Simulation summary

Calculations on NpLa3Rb3O8 [R-3m] with r2SCAN yield a mean electron effective mass of 3.90 m_e.